According to r²SCAN, HfRe2B (Cmcm) has a unit-cell volume (Z = 4) of 220.0 Å³.

According to LDA, LiGaSeS (I2_12_12_1) has a unit cell volume of 331.3 Å³ and a number of atoms in the cell of 16.

At the r²SCAN level, CoAl(BO3)2 (P21/c) shows a unit cell volume of 157.2 Å³ and a number of formula units Z of 2.

At the r²SCAN level, Mn3Co2Ge5 (P2/m) shows a volume of the conventional unit cell (Z = 6) of 907.2 Å³ and a volume per atom of 15.12 Å³.

At the PBE level, TaAlN (P4/nmm) shows a cell volume (Z = 2) of 80.10 Å³.

According to PET-OMAD-S (machine-learned potential), IrAgCu2 (P3m1) has a volume of the unit cell (4 atoms) of 54.04 Å³ and a volume per atom of 13.51 Å³.

At the PBE+D3(BJ) level, ZrSSe (P3m1) (remark: doubtful) shows a volume of the conventional unit cell (Z = 1) of 69.27 Å³ and a volume per atom of 23.09 Å³.

At the MACE-MPA-0+D3(BJ) (machine-learned potential) level, β-Ga2O3 (C2/m) shows a volume of the conventional unit cell of 214.4 Å³ and a number of atoms in the cell of 20.